First-principles data

trigonal BaMg2P2 [P-3m1], Cr_Mg; r2SCAN+rVV10 with HSE06 band edges; (1+/2+) double donor level above the valence band 0.48 eV; (1+/2+) double donor level below the conduction band 1.31 eV; (0/1+) donor level above the valence band 0.82 eV; (0/1+) donor level below the conduction band 0.96 eV; (1-/0) acceptor level above the valence band 1.29 eV; (1-/0) acceptor level below the conduction band 0.49 eV
monoclinic K3RhCl6 [P21/c]; r2SCAN+rVV10; hole band mass in a direction inclined at 7° to [001] 18 m_e; b-axis hole effective mass 22 m_e; effective mass of holes at 7° to the bc-plane normal 40 m_e
NbRh4Ga3 [Pmma]; r2SCAN; bare Drude plasma energy 3.07 eV; smallest principal value of unscreened ħω_p 1.77 eV; lowest plasmon energy 18.18 eV; solar absorptivity of the opaque material 46 %; visible light transmittance of a 10 nm film 24 %; hyperbolic spectral bandwidth Δ(ħω) 0.00 eV
zincblende SiGe [F-43m], (v_Ge–O_i) defect complex, compositionally ordered alloy; HSE06 (remark: v_Ge–O_i can rearrange into a lower defect; v_Ge(0) can rearrange into a lower defect); pairing energy for E_F at the VBM (positive means attraction) 2.57 eV; pairing energy for neutral pair from neutral constituents (positive means attraction) 2.57 eV
rutile SnO2, +1.2% strain applied along the [100] axis; r2SCAN; frequency of the lowest Γ-point optical mode (negative values denote imaginary frequencies) 122.3 cm⁻¹; orientation-averaged phonon thermal conductivity at 300 K 43.93 W/m-K; lattice thermal conductivity perpendicular to the c axis at 300 K 36.81 W/m-K; c-axis κ_lat at 300 K 58.17 W/m-K; mean κ_lat of the monoisotopic crystal at T = 300 K 46.46 W/m-K [measured: unstrained SnO2 (P42/mnm): thermal conductivity = 0.295 W/(cm K) (ceramic, 338.2 K, 98 wt% SnO2, bulk density 6.5 g/cm3); unstrained SnO2 (rutile, P42/mnm): thermal conductivity = 55 W/(m K) (in the basal plane); unstrained SnO2 (tetragonal, P42/mnm): thermal conductivity = 51.4 W/(m K) (single crystal, along c, 298 K, laser flash)]
Cs2LiScI6 [P-3m1], electrons; HSE06+SOC; maximum power factor per unit relaxation time (PF/τ) at 300 K 5.9 ×10¹⁰ W/(m K² s); maximum power factor per unit relaxation time (PF/τ) at 600 K 11 ×10¹⁰ W/(m K² s); maximum power factor per unit relaxation time (PF/τ) at 900 K 13 ×10¹⁰ W/(m K² s)
triclinic Sr4Nb3O10(PO4) [P1]; r2SCAN shifted to the HSE06 gap; refractive index for 589 nm light polarised at an angle of 20° to the a-axis 1.99; 589 nm refractive index for polarization 42° off the c-axis 2.00; 589 nm refractive index along an indicatrix axis inclined at 40° to b 2.07
Ti4In2BN [P-3m1]; r2SCAN; electronic density of states at the Fermi level N(E_F) 0.53 per eV per atom
cubic Mg4P6N12S [I-43m]; r2SCAN (remark: signs depend on the cell's orientation); 41 component of the linear electro-optic tensor r -0.91 pm/V
KHC3O2 [P21/c]; HSE06; ε_∞ 2.73; optical refractive index 1.65; birefringence Δn 0.265; below-gap reflectance 0.060; electronic polarizability α_e 7.80 Å³ per formula unit
tetragonal ZnIn9Bi2 [P4/mmm]; r2SCAN; electronic density of states at the Fermi level N(E_F) 0.45 per eV per atom
tetragonal TiVCr [I4mm]; r2SCAN; ρλ product along the least favorable axis 23.5 ×10⁻¹⁶ Ω m²